| crystal | symmetry | case | functional | remark | result |
|---|---|---|---|---|---|
| molybdenum monocarbide | #216 | - | PBEsol | - | bulk modulus B_0 252 GPa |
| Cu4Sc3Si2 | #189 | - | r2SCAN | - | real part of the dielectric constant at a wavelength of 633 nm 4.8; Im(ε) at 633 nm 20 |
| Pt5TaTi2 | #123 | - | r2SCAN | - | volume per atom 15.5 Å³ per atom |
| RhCr | #51 | - | PBEsol | - | density of electronic states g(E) within roughly 0.2 eV on either side of the Fermi level 0.999 states/eV per atom; Fermi velocity averaged over the Fermi surface 3.512 10⁵ m/s |
| In2Ir2B | #71 | 1.5 GPa | HSE06 | without LO-TO splitting | highest phonon wavenumber at q = 0 (without LO–TO splitting) 628 cm⁻¹ |
| Cs2PuAs2O6 | C2/m | - | r2SCAN+rVV10 shifted to the HSE06 gap | - | calculated offset of the absorption onset above the band gap 0.08 eV; E_onset (direct absorption, α = 10/μm) 3.13 eV; direct absorption coefficient at 589 nm 0.00 per μm; ideal solar cell efficiency for a 0.5 μm thick absorber with direct absorption only 8.2 % |
| Pu3CuRb2O12 | #2 | - | r2SCAN | - | magnetization 0.038 T |
| CaSi/Si(111) metal-semiconductor junction, with Al segregated at the interface | - | - | r2SCAN | - | specific interfacial energy 0.54 J m⁻² |
| Ca3Ta3NbN8 | R-3m | - | r2SCAN | - | real part of the dielectric constant at a wavelength of 633 nm 6.2; Im(ε) at 633 nm 0.95 |
| (110) L12 InMg3 surface | - | - | r2SCAN | - | surface energy 0.71 J m⁻² |
| Al3Pd2NiSc3 | #189 | - | r2SCAN | - | elastic tensor component C11 158 GPa; elastic tensor component C12 91.9 GPa; elastic tensor component C13 111 GPa; elastic tensor component C33 120 GPa; elastic tensor component C44 63.4 GPa |
| (130) V2CaO4 surface | #20 | top layer CaO, then 2 O | r2SCAN+U | - | offset of occupied surface levels above the VB edge 0.22 eV; surface LUMO depth below the bulk conduction band minimum 0.12 eV; half the trace of the surface stress tensor (tensile positive) 2.0 N/m |